Formula & Space group & Case & Theory & Remark & Result \\
\hline
Li4RhO4 & I4/m & - & r2SCAN meta-GGA & doubtful & m$_h$* (harmonic average over directions) 1.303 mₑ \\
InO$_4$ScZn & R3m, No. 160 & +1% (0001) biaxial strain & WC & - & m$_h$* (harmonic average over directions) 0.695 mₑ; E$_{strain}$ 2.379 meV per atom; mean in-plane normal stress in the tension-positive convention 3.003 GPa \\